First-principles data

Q: What does DFT-r2SCAN give for ScZr2Si6 (space group Cmcm)?
A: The cell volume is 603.7 Å³ and the number of formula units Z is 4.

Task: estimate the DFT-r2SCAN result for orthorhombic CdHf6N4 (space group Cmcm).
Answer: cell volume (Z = 4) 623.5 Å³

Q: What does revPBE+D3(BJ) give for orthorhombic KCuInS3 (space group Imm2)?
A: The cell volume (12 atoms) is 248.3 Å³.

Q: What does PET-OMat-S (machine-learned potential) give for Ti2Al (space group P63/mmc)?
A: The cell volume (Z = 2) is 98.90 Å³.

Task: estimate the DFT-PBEsol result for monoclinic CdMg2Zn2Te5 (space group Pm).
Answer: cell volume 626.5 Å³ and number of formula units Z 2

Q: What does DFT-r2SCAN give for Ni3GaAl2 (space group P6/mmm)?
A: The cell volume is 82.98 Å³ and the number of formula units Z is 1.

Task: estimate the DFT-PBEsol result for tetragonal ScZrRuCu (space group P4mm).
Answer: cell volume 66.57 Å³, number of formula units Z 1 and volume per atom 16.64 Å³

Q: What does r²SCAN+U give for trigonal Rb3CaMn2F9 (space group P-3m1)?
A: The cell volume (15 atoms) is 240.0 Å³.

Q: What does r²SCAN+U+rVV10 give for Mn2VO(PO4)2 (space group I4cm)?
A: The cell volume (Z = 4) is 758.2 Å³.

Q: What does DFT-r2SCAN give for monoclinic Ga4O5 (space group P21)?
A: The cell volume is 850.3 Å³, the number of formula units Z is 8 and the volume per atom is 11.81 Å³.

Q: What does DFT-r2SCAN give for ThOTe (space group P4/nmm)?
A: The cell volume is 146.4 Å³ and the number of atoms in the cell is 6.

Q: What does EAM (force field) give for monoclinic WMo5 (space group P2/m)?
A: The cell volume is 94.26 Å³ and the number of atoms in the cell is 6.

Task: estimate the DFT-PBE result for orthorhombic LaNiGa2 (space group Cmmm).
Answer: cell volume 321.6 Å³ and number of formula units Z 4

Task: estimate the DFT-HSE06 result for monoclinic Ag2PdPtS4 (space group P2/m).
Answer: cell volume (8 atoms) 160.6 Å³

Task: estimate the DFT-PBEsol result for fcc Pd.
Answer: cell volume (4 atoms) 58.50 Å³

Task: estimate the MACE-MPA-0 (machine-learned potential) result for chalcopyrite AgGaS2.
Answer: cell volume 355.5 Å³ and number of formula units Z 4

Task: estimate the r²SCAN+rVV10 result for rhombohedral LiMoN2 (space group R3m).
Answer: cell volume (hexagonal axes) 114.4 Å³ and number of atoms in the cell 12

Q: What does rVV10 give for LaIBr (space group P21/m)?
A: The cell volume is 222.7 Å³ and the number of formula units Z is 2.

Task: estimate the rVV10 result for orthorhombic CaBr2.
Answer: cell volume (6 atoms) 195.5 Å³

Q: What does MACE-MPA-0 (machine-learned potential) give for SrAu2Ge2 (space group I4/mmm)?
A: The cell volume is 228.5 Å³ and the number of atoms in the cell is 10.

Q: What does DFT-HSE06 give for FeAu2Ag6 (space group C2/m)?
A: The cell volume (Z = 2) is 312.2 Å³.

Task: estimate the PET-OMat-S (machine-learned potential) result for LiIn (space group Fd-3m).
Answer: cell volume (16 atoms) 327.8 Å³

Task: estimate the PET-OMat-S (machine-learned potential) result for orthorhombic AgAlSeS (space group I212121).
Answer: cell volume 373.7 Å³, number of atoms in the cell 16 and volume per atom 23.36 Å³

Task: estimate the DFT-PBEsol result for cubic MoNi3 (space group Pm-3n).
Answer: cell volume (8 atoms) 93.15 Å³

Task: estimate the DFT-r2SCAN result for SiZrTi2O8 (space group P422).
Answer: cell volume 115.0 Å³ and number of formula units Z 1

Task: estimate the AM05 result for tetragonal NbCu (space group P4/mmm).
Answer: cell volume 29.17 Å³ and number of formula units Z 1

Q: What does r²SCAN+rVV10 give for orthorhombic TlGaAl2As4 (space group Pmn21)?
A: The cell volume is 387.5 Å³ and the number of atoms in the cell is 16.

Q: What does DFT-PBEsol give for orthorhombic HfTaCN (space group Pmn21)?
A: The cell volume (8 atoms) is 92.26 Å³.

Q: What does SevenNet-0 (machine-learned potential) give for tetragonal TaSbS5 (space group I4mm) (remark: doubtful: it relaxed to a cell whose proportions differ from the given one's by over 8%)?
A: The cell volume (14 atoms) is 525.6 Å³ and the volume per atom is 37.54 Å³.

Q: What does DFT-r2SCAN give for tetragonal PtZn3 (space group P4/mmm)?
A: The cell volume is 57.18 Å³, the number of formula units Z is 1 and the volume per atom is 14.29 Å³.

Q: What does DFT-r2SCAN give for Mg2PtGa (space group Fm-3m)?
A: The cell volume is 265.1 Å³ and the number of formula units Z is 4.

Q: What does PET-OMat-S (machine-learned potential) give for Ti4MoCo3 (space group P4/mmm)?
A: The cell volume (Z = 1) is 110.9 Å³.